First-principles data

r2SCAN+rVV10 gives amorphous Al73Zr27 oxide (remark: a learned potential made the glass) a minimum thermal conductivity κ_min at 300 K from the Cahill model of 1.3 W/mK, a Cahill minimum lattice thermal conductivity κ_min at high temperature of 1.7 W/mK, a longitudinal elastic wave speed of 7.12 km s⁻¹ and a transverse sound velocity of 3.87 km s⁻¹.
DFT (r2SCAN) gives the (100) surface of Ag1 B1 Ge1 O4 (space group I-4) (slab thickness = 9.7 Å) a mean nearest-neighbour distance of 1.624 Å, a separation of the film's two opposite outermost atomic planes of 12.45 Å and a minimum atomic pair distance r_min of 1.325 Å.
DFT (r2SCAN) predicts that Ba5 F1 O15 Re3 (space group P63cm) has an average Bader volume per Ba atom of 23.9 Å3, an average Bader volume per Re atom of 10.5 Å3, an average Bader volume per O atom of 15.1 Å3 and an average Bader volume per F atom of 21.7 Å3.
DFT (r2SCAN) predicts that Ag2 Eu1 F2 S2 Sr1 (space group P4mm) has a CIELAB lightness L* of 49, an a* (CIELAB colour) of -1, a b* of -2 and a chroma C* of 3.
r2SCAN+rVV10 gives the Re(0001)–1L α-In2Se3 (tetrahedral In down) interface (remark: the sheet didn't stay whole) a rigid work of separation of 2.74 J m⁻², a height of the monolayer above the substrate surface of 2.23 Å, a work function Φ of the contact of 5.23 eV and a vacuum-level shift ΔE_vac upon sheet adsorption of 0.0642 eV.
r2SCAN+rVV10 gives the 121Sb nuclear gamma resonance (NGR) spectrum of Ba1 Bi1 Sb1 (space group Cmcm) a Sb isomer shift δ (vs. InSb) of -1.01 mm/s, a quadrupole coupling eQV_zz at the Sb site of 19.56 mm/s, an EFG Vzz (Sb) of -44.6 ×10²¹ V/m² and a Sb-site field-gradient asymmetry parameter of 0.22.
DFT (r2SCAN) predicts that Au4 Pd4 Zr1 (space group I4/mmm) (remark: metallic, and in good metals electrons carry most of the heat) has a K/μ of 3.08, a longitudinal sound velocity of 4.05 km s⁻¹, a sound velocity vT (shear mode) of 1.93 km s⁻¹, an average acoustic velocity of 2.17 km s⁻¹, a Debye temperature θD of 254 K and a theoretical minimum κL of 0.68 W/mK.
DFT (r2SCAN) gives B6 C1 (space group R-3m) a dν/dP of the highest-wavenumber mode of 5.7 cm-1/GPa, a Grüneisen parameter γi of the highest-wavenumber mode of 1.01, a lowest mode Grüneisen parameter γi, excluding modes below 50 cm-1 of -0.12 and a volumetric elastic modulus of 218 GPa.